{"compound": "NiPdSi2", "space_group": "Pmc2_1", "method": "r²SCAN, harmonic", "DFT (r2SCAN) vibrational entropy at T = 298 K [J/(mol K)]": 104.0, "highest Γ-point phonon frequency without LO-TO splitting (r2SCAN) [cm⁻¹]": 397, "frequency of the leading phonon instability in r²SCAN (negative, 0 if no mode is unstable) [cm⁻¹]": 0, "lowest zone-center optical phonon frequency from r2SCAN (imaginary modes shown as negative) [cm⁻¹]": 116, "average phonon frequency ⟨ω⟩ calculated with r2SCAN [cm⁻¹]": 233, "zero-point energy EZP from r2SCAN phonons [meV atom⁻¹]": 43.3}
{"compound": "CaCu3Fe2Sb2O12", "space_group": "Pn-3", "method": "r²SCAN+U", "isochoric molar heat capacity at 50 K [J/(mol K)]": 42, "isochoric molar heat capacity at 100 K [J/(mol K)]": 148, "isochoric molar heat capacity at 200 K [J/(mol K)]": 300, "isochoric molar heat capacity at 298 K [J/(mol K)]": 382, "isochoric molar heat capacity at 600 K [J/(mol K)]": 464, "isochoric molar heat capacity at 1000 K [J/(mol K)]": 486}